First-principles data

- HfZrN2 (I41/amd): isotropic Eliashberg theory in r2SCAN superconducting transition temperature from isotropic Eliashberg theory 12.4 K